{"formula": "Zr7Cs3BCl20", "sg": "R-3c", "xc": "r²SCAN+rVV10", "conventional cell volume (hexagonal axes, 186 atoms) [Å³]": 4816}
{"formula": "Al5CuRh6", "sg": "Cmmm", "xc": "DFT-PBEsol", "conventional cell volume (Z = 2) [Å³]": 312.0}
{"formula": "ZrHfC", "sg": "Imma", "xc": "DFT (r2SCAN)", "conventional cell volume (Z = 8) [Å³]": 406.8}
{"formula": "NbTi3Si8", "sg": "C222", "xc": "SevenNet-l3i5 (machine-learned potential)", "conventional cell volume (Z = 2) [Å³]": 344.4}
{"formula": "NiMoNbTa", "sg": "F-43m", "xc": "MS2", "conventional cell volume [Å³]": 246.1, "number of formula units Z": 4}
{"formula": "NbCaNO2", "sg": "I4cm", "xc": "optB88-vdW", "conventional cell volume [Å³]": 253.5, "number of formula units Z": 4}
{"formula": "TiZr3O8", "sg": "Cm", "xc": "DFT (r2SCAN)", "conventional cell volume [Å³]": 339.7, "number of formula units Z": 2}
{"formula": "Cd2ScSbO6", "sg": "Fm-3m", "xc": "DFT-PBE", "conventional cell volume [Å³]": 520.5, "number of formula units Z": 4}
{"formula": "In3SnBi", "sg": "P21/m", "xc": "r²SCAN+rVV10", "conventional cell volume (10 atoms) [Å³]": 275.8, "volume per atom [Å³]": 27.58}
{"formula": "CoTi", "sg": "P-6m2", "xc": "PET-MAD-S 1.6 (machine-learned potential)", "conventional cell volume [Å³]": 26.16, "number of formula units Z": 1, "volume per atom [Å³]": 13.08}
{"formula": "ordered Mo0.5W0.5O3", "sg": "Cmm2", "xc": "DFT (r2SCAN)", "conventional cell volume (32 atoms) [Å³]": 449.1}
{"formula": "K2RbH2F", "sg": "I4/mmm", "xc": "DFT-PBEsol", "conventional cell volume (Z = 2) [Å³]": 260.5}
{"formula": "V14WRu", "sg": "Cmmm", "xc": "DFT (r2SCAN)", "conventional cell volume (Z = 2) [Å³]": 428.8, "volume per atom [Å³]": 13.40}
{"formula": "alpha-BeCl2", "sg": "Ibam", "xc": "r²SCAN+D4", "conventional cell volume (Z = 4) [Å³]": 264.4, "volume per atom [Å³]": 22.04}
{"formula": "Al2CuPtIr2", "sg": "C2", "xc": "DFT (r2SCAN)", "conventional cell volume [Å³]": 166.1, "number of atoms in the cell": 12}
{"formula": "SrNaP", "sg": "P-62m", "xc": "LAK", "conventional cell volume [Å³]": 228.3, "number of formula units Z": 3, "volume per atom [Å³]": 25.37}
{"formula": "TaAsP", "sg": "P2/c", "xc": "DFT-PBEsol", "conventional cell volume [Å³]": 399.8, "number of atoms in the cell": 24, "volume per atom [Å³]": 16.66}
{"formula": "ZrHfY2Sb2", "sg": "Immm", "xc": "r²SCAN+rVV10", "conventional cell volume [Å³]": 299.3, "number of formula units Z": 2}
{"formula": "ScInCs2H6", "sg": "Fm-3m", "xc": "MACE-MPA-0 (machine-learned potential)", "conventional cell volume (40 atoms) [Å³]": 768.9}
{"formula": "MgSiN2", "sg": "P3m1", "xc": "DFT-PBEsol", "conventional cell volume (Z = 1) [Å³]": 43.42}
{"formula": "CuNb2", "sg": "I4/mcm", "xc": "HSE12", "conventional cell volume [Å³]": 191.2, "number of atoms in the cell": 12}
{"formula": "In4SbAs2P", "sg": "P-42m", "xc": "DFT (LDA)", "conventional cell volume (8 atoms) [Å³]": 227.1, "volume per atom [Å³]": 28.39}
{"formula": "In3GaNP2As", "sg": "Pm", "xc": "GFN1-xTB (tight binding)", "conventional cell volume (8 atoms) [Å³]": 181.8}
{"formula": "FeV3Ti2", "sg": "R-3m", "xc": "optB88-vdW", "conventional cell volume (hexagonal axes) [Å³]": 253.0, "number of atoms in the cell": 18}
{"formula": "CdMgSSe", "sg": "R3m", "xc": "DFT (LDA)", "conventional cell volume (hexagonal axes) [Å³]": 292.7, "number of formula units Z": 3, "volume per atom [Å³]": 24.39}
{"formula": "Co17Ac2", "sg": "R-3m", "xc": "DFT-PBE", "conventional cell volume (hexagonal axes) [Å³]": 775.2, "number of atoms in the cell": 57}
{"formula": "Ir3B", "sg": "P63/mmc", "xc": "DFT (r2SCAN)", "conventional cell volume [Å³]": 99.36, "number of atoms in the cell": 8, "volume per atom [Å³]": 12.42}
{"formula": "ZnCuBa2", "sg": "P63/mmc", "xc": "r²SCAN+rVV10", "conventional cell volume [Å³]": 295.0, "number of atoms in the cell": 8, "volume per atom [Å³]": 36.87}
{"formula": "CuSbSe2", "sg": "R3m", "xc": "r²SCAN+rVV10", "conventional cell volume (hexagonal axes) [Å³]": 279.7, "number of formula units Z": 3}
{"formula": "Zn4P", "sg": "Pm-3m", "xc": "DFT (r2SCAN)", "conventional cell volume (5 atoms) [Å³]": 101.4}
{"formula": "NaNbO2F2", "sg": "P21/c", "xc": "DFT (r2SCAN)", "conventional cell volume [Å³]": 318.2, "number of atoms in the cell": 24}
{"formula": "In2Tl2PtPd2NiBa2", "sg": "Pm", "xc": "DFT (r2SCAN)", "conventional cell volume [Å³]": 246.6, "number of atoms in the cell": 10}